r2SCAN+U gives Fe3RhO6 in Cm a unit cell volume of 224.2 Å³ and a number of formula units Z of 2.
HSE06 hybrid DFT gives W₂MoSi₂ (tungsten molybdenum silicide) in No. 127 a unit-cell volume (Z = 2) of 141.5 Å³.
LAK gives A15 Nb₃Pb a volume of the unit cell (8 atoms) of 162.4 Å³.
DFT-LDA gives BaPtH₄ (barium platinum hydride) in No. 71 a unit-cell volume (12 atoms) of 157.4 Å³ and a volume per atom of 13.11 Å³.
r2SCAN+rVV10 predicts that CdV₂O₂F₈ in No. 2 has a volume of the unit cell (Z = 1) of 162.8 Å³.
DFT (PBEsol) predicts that LiAc₂OsSe₆ (lithium actinium osmium selenide) in No. 225 has a unit cell volume (Z = 4) of 923.6 Å³ and a volume per atom of 23.09 Å³.
MACE-MPA-0 (machine-learned potential) predicts that K₃MoBr₆ (potassium molybdenum bromide) in No. 225 has a cell volume (Z = 4) of 1487 Å³.
PBE+U gives EuPd₂As₂ (europium palladium arsenide) in No. 123 a unit-cell volume (5 atoms) of 101.8 Å³.
DFT-LDA gives wurtzite boron monophosphide a volume of the unit cell of 45.36 Å³ and a number of formula units Z of 2.
SOGGA11 predicts that Ga2NP in Pmn21 has a volume of the unit cell (Z = 2) of 123.0 Å³.
r2SCAN meta-GGA predicts that the Ni-Pd-Ag compound NiPd₆Ag₂ in No. 69 has a cell volume of 541.8 Å³ and a number of formula units Z of 4.
r2SCAN meta-GGA gives Hf₂Ti₆N₈Te in No. 139 a unit cell volume (Z = 2) of 392.4 Å³.